At the r2SCAN with HSE06 band edges level, a chlorine-for-oxygen substitution (Cl_{O}) in Mg3BO3F3 in P6_3/m shows a zero-phonon energy for hole capture at a centre of charge -1 of 5.26 eV, a Franck–Condon shift for hole capture at charge -1 of 2.23 eV, a mean phonon energy of the q → q + 1 hole-capture transition with q = -1 of 100 meV, a HR factor S, lower limit (h⁺ capture, charge state -1) of 22.2, a classical hole capture barrier (q = -1) of 1.03 eV and a photoluminescence peak energy for radiative recombination of a valence-band hole with the defect in charge state -1 of 3.03 eV.
At the r2SCAN + SOC level, CaCdSbI in R-3m shows a valence-band spin splitting of 0.00 meV, a valence-band spin-splitting strength α_v of 0.00 eV Å, a conduction-band spin splitting Δ_c of 0.00 meV and a conduction-band spin-splitting coefficient α of 0.00 eV Å.